Computed values

crystal; symmetry; system; theory; result
Ca2MnAlSe5; Cmc21; at 300 K; r2SCAN meta-GGA; "median group velocity vg of the heat carriers in the direction of maximum thermal conductivity 1.3 km/s; median relaxation time of heat-carrying phonons along the highest-κ direction 2.6 ps"
triclinic arsenic(III) selenide; P-1, triclinic; for T = 300 K; r²SCAN+rVV10; "κ-weighted median phonon group velocity for transport along the least conductive direction 0.96 km/s; median τ of heat-carrying phonons along the direction of lowest κ 9.4 ps"
GeSbSe; Pnna; at 600 K; r²SCAN+rVV10; "κ-weighted median phonon group velocity for transport along the least conductive direction 0.97 km/s; median τ of heat-carrying phonons along the direction of lowest κ 41 ps"
monoclinic palladium(II) sulfate; C2/c, monoclinic; for T = 300 K; r2SCAN meta-GGA; "κ-weighted median phonon group velocity for transport along the least conductive direction 1.7 km/s; median τ of heat-carrying phonons along the direction of lowest κ 13 ps"
rhombohedral manganese bismuth telluride; R-3m, rhombohedral; for T = 300 K; r²SCAN+rVV10; "median group velocity vg of the heat carriers in the direction of maximum thermal conductivity 1.0 km/s; median relaxation time of heat-carrying phonons along the highest-κ direction 11 ps"
Sr2YMnS5; Cmc21; at 600 K; r2SCAN meta-GGA; "κ-weighted median phonon group velocity for transport along the least conductive direction 1.9 km/s; median τ of heat-carrying phonons along the direction of lowest κ 5.6 ps"
CaCu2O3; Pmmn; at 300 K; r2SCAN meta-GGA; "κ-weighted median phonon group velocity for transport along the least conductive direction 1.6 km/s; median τ of heat-carrying phonons along the direction of lowest κ 11 ps"
orthorhombic AlNaP2S6; Fdd2, orthorhombic; for T = 600 K; r2SCAN meta-GGA; "κ-weighted median phonon group velocity for transport along the least conductive direction 1.6 km/s; median τ of heat-carrying phonons along the direction of lowest κ 4.2 ps"
cubic silicon dioxide; I-43m, cubic; for T = 300 K; r2SCAN meta-GGA; median group velocity vg of the heat carriers 4.1 km/s
monoclinic PtSe4; P2_1/c, monoclinic; for T = 600 K; r²SCAN+rVV10; "κ-weighted median phonon group velocity for transport along the least conductive direction 1.4 km/s; median τ of heat-carrying phonons along the direction of lowest κ 25 ps"
orthorhombic GaLaOS2; Pca2_1, orthorhombic; for T = 300 K; r2SCAN meta-GGA; "median group velocity vg of the heat carriers in the direction of maximum thermal conductivity 1.9 km/s; median relaxation time of heat-carrying phonons along the highest-κ direction 13 ps"
alpha-Cl3NY2; -; for T = 300 K; r2SCAN meta-GGA; "κ-weighted median phonon group velocity for transport along the least conductive direction 2.2 km/s; median τ of heat-carrying phonons along the direction of lowest κ 4.7 ps"
monoclinic copper germanate; C2/m, monoclinic; for T = 600 K; r²SCAN+rVV10; "median group velocity vg of the heat carriers in the direction of maximum thermal conductivity 2.7 km/s; median relaxation time of heat-carrying phonons along the highest-κ direction 4.0 ps"
orthorhombic strontium metaborate; Pbcn, orthorhombic; for T = 300 K; r2SCAN meta-GGA; median group velocity vg of the heat carriers in the direction of maximum thermal conductivity 4.5 km/s
tetragonal AuInSe2; P4_2/m, tetragonal; for T = 300 K; r²SCAN+rVV10; "median group velocity vg of the heat carriers in the direction of maximum thermal conductivity 1.7 km/s; median relaxation time of heat-carrying phonons along the highest-κ direction 8.1 ps"
orthorhombic Ga5P3Se3; Pmm2, orthorhombic; for T = 300 K; r2SCAN meta-GGA; "κ-weighted median phonon group velocity for transport along the least conductive direction 1.6 km/s; median τ of heat-carrying phonons along the direction of lowest κ 61 ps"
MgMnMo2N4; P2/c; at 600 K; r2SCAN meta-GGA; "κ-weighted median phonon group velocity for transport along the least conductive direction 3.4 km/s; median τ of heat-carrying phonons along the direction of lowest κ 3.2 ps"
monoclinic Mn2RhSe4; Cm, monoclinic; for T = 300 K; r2SCAN meta-GGA; "κ-weighted median phonon group velocity for transport along the least conductive direction 1.4 km/s; median τ of heat-carrying phonons along the direction of lowest κ 7.8 ps"
triclinic CsS4Sb2; P-1, triclinic; for T = 300 K; r²SCAN+rVV10; "median group velocity vg of the heat carriers in the direction of maximum thermal conductivity 1.5 km/s; median relaxation time of heat-carrying phonons along the highest-κ direction 9.8 ps"
hexagonal N3SbSc4; P6_3/mmc, hexagonal; for T = 300 K; r2SCAN meta-GGA; "κ-weighted median phonon group velocity for transport along the least conductive direction 4.2 km/s; median τ of heat-carrying phonons along the direction of lowest κ 40 ps"
trigonal C2Cs2Pt; P-3m1, trigonal; for T = 600 K; r2SCAN meta-GGA; "κ-weighted median phonon group velocity for transport along the least conductive direction 1.0 km/s; median τ of heat-carrying phonons along the direction of lowest κ 2.8 ps"
indium(III) antimonide-IV; Cmcm, orthorhombic; for T = 300 K; r²SCAN+rVV10; "median group velocity vg of the heat carriers in the direction of maximum thermal conductivity 1.9 km/s; median relaxation time of heat-carrying phonons along the highest-κ direction 2.9 ps"
trigonal molybdenum sulfide selenide; P-3m1, trigonal; for T = 600 K; r²SCAN+rVV10; "median group velocity vg of the heat carriers in the direction of maximum thermal conductivity 2.8 km/s; median relaxation time of heat-carrying phonons along the highest-κ direction 16 ps"
orthorhombic Ga2Se2SrTe2; Cccm, orthorhombic; for T = 600 K; r²SCAN+rVV10; "κ-weighted median phonon group velocity for transport along the least conductive direction 1.3 km/s; median τ of heat-carrying phonons along the direction of lowest κ 5.2 ps"